tetragonal PtBeS₂ [P4₂/mmc, No. 131], carriers: both
functional: PBEsol, with the gap widened to HSE06's
ion-clamped dielectric constant (Eg increased to the HSE06 value): 7.7
total (electronic + ionic) dielectric constant with the gap shifted to that of HSE06: 8.6